Computed values

crystal	symmetry	functional	result
BiSb2GaTe6	#8	r2SCAN+D3(BJ)-ATM	volume of the unit cell (20 atoms) 665.6 Å³
MgWP2	P63/mmc	r2SCAN meta-GGA	volume of the unit cell 130.0 Å³; number of atoms in the cell 8; volume per atom 16.25 Å³
Ca5Cu2N4	P4/ncc	r2SCAN meta-GGA	volume of the unit cell 782.3 Å³; number of formula units Z 4
Ga2Co2Sr	#129	DFT (PBEsol)	volume of the unit cell (Z = 2) 168.6 Å³